Zr₂Ta₂Mn₃ (P6/mmm) / r2SCAN, by a search for non-collinear orders / net moment μ_net with unconstrained spin directions 2.39 μB per formula unit